Ta2MoSe4Te2 [P3m1]
functional: rVV10
DOS near E_F (about ±0.4 eV): 0.632 states/eV per atom

W3Ta2OsAl2Mg2Ba10O30 [#71]
functional: r2SCAN+U
E_form: -3.0 eV per atom

Al3B2P3As2 [#160]
functional: OFR2
V/N: 18 Å^3/atom

MgF2 [#141], Mg diffusing interstitially, ion charge: 2, path: the easiest
functional: r2SCAN on a learned potential's paths
activation barrier for hopping: 0.60 eV

Ba2MgAu3Sb4 [P-4m2]
functional: r2SCAN+rVV10
unscreened Drude plasma energy: 3.91 eV
lowest bare plasma energy over all polarisations: 0.77 eV
energy of the lowest-lying plasmon: 11.51 eV
opaque-surface solar absorptance α_sol: 51 %
T_vis of a 10 nm film: 27 %
hyperbolic window width: 0.80 eV

Hf2ON2 [#139], point defect Al_Hf, in the growth that favours it most
functional: r2SCAN with HSE06 band edges
remark: further charges may be stable
formation energy E_f of the defect with charge 0 for a Fermi level at the top of the valence band: 3.73 eV
formation energy E_f of the defect with charge -1 for a Fermi level at the top of the valence band: 4.10 eV

K6O2S [#162], at 3 GPa
functional: hybrid DFT (HSE06)
lowest Γ-point phonon frequency excluding acoustic modes (imaginary reported as negative): -47.53 cm-1

AlGaCr [#131]
functional: DFT (r2SCAN)
V/N: 17 Å^3/atom

BaCuPH [P4/nmm]
functional: r2SCAN+rVV10
minimum ħω_p over polarizations: 0.59 eV
plasma frequency anisotropy ω_p,mid/ω_p,max along the principal axes: 1
α_sol (flat surface): 64 %
luminous transmittance in daylight (10 nm film): 57 %
quasi-static Q_LSPR (−ε_1/ε_2) at 1064 nm: 0.87
spectral reflectance at 1064 nm: 64 %

C34H28CaN2O8P2 [#5]
functional: r2SCAN+rVV10
compression modulus: 15 GPa

SnPt2Se6 [#12], at 600 K
functional: r2SCAN+rVV10
median velocity of phonons carrying heat along the best-conducting direction: 2.1 km/s
median lifetime of heat-carrying phonons along the direction of highest thermal conductivity: 15 ps

Pd14MgSc [#123]
functional: DFT (r2SCAN)
unscreened Drude plasma energy: 4.51 eV
lowest bare plasma energy over all polarisations: 3.93 eV
energy of the lowest-lying plasmon: 7.85 eV
quasi-static Q_LSPR (−ε_1/ε_2) at 633 nm: 0.48
opaque-surface solar absorptance α_sol: 32 %
T_vis of a 10 nm film: 24 %

MnScSi [#129]
functional: DFT (r2SCAN)
imaginary part of the interband dielectric function at 3 eV: 13
imaginary part of the interband dielectric function at 5 eV: 8.8

ZrTi2Ni2Pd2As4 [Pm]
functional: r2SCAN + spin-orbit coupling
remark: The undoped crystal's own electrons and holes change the coefficient by 10 μV/K or more up to 10²⁰ per cm³ at 300 K, up to 10²¹ at 600 K and up to 10²¹ at 900 K, and the second set's often at heavier doping and lower temperature too. Those values, of which some even have their sign reversed, hang on the overlap, and on giving electrons and holes the same relaxation time. r2SCAN can close a real gap. HSE06 gives these bands no gap
Seebeck coefficient at zero doping and 300 K with 1/τ(E) ∝ DOS(E): 13 μV/K
Seebeck coefficient at zero doping and 600 K with 1/τ(E) ∝ DOS(E): 36 μV/K
Seebeck coefficient at zero doping and 900 K with 1/τ(E) ∝ DOS(E): 46 μV/K

wurtzite ZnO [P63mc], Sn on Zn's site next to a vacancy of O
functional: hybrid DFT (HSE06)
remark: Sn_Zn–v_O(+4) may not be converged
metastable E(+4/+3) - E_VBM: 0.35 eV
metastable E_CBM - E(+4/+3): 2.18 eV

ZnLaCsTe3 [#63]
functional: r2SCAN+rVV10
electron mass parallel to the a-axis: 0.28 m₀
electron effective mass along c: 0.78 m₀
electron effective mass along the b axis: 3.5 m₀